Calculated properties

Rb3ReO5 [P-1] by r2SCAN => elastic shear modulus 9 GPa, E 25 GPa
CmTi2O6 [C2/m] by r2SCAN => elastic shear modulus 66 GPa, E 172 GPa